At the r²SCAN level, tetragonal Mg2ZrIn5 (I4/mmm) shows an optical dielectric constant (real part, 633 nm) of -12 and an optical dielectric constant (imaginary part, 633 nm) of 28.